Calculated properties

Calculations on Mg2Pd8Si (space group Immm) with DFT-r2SCAN yield an interband imaginary permittivity ε″ at 3 eV of 9.8 and an interband imaginary permittivity ε″ at 5 eV of 5.0.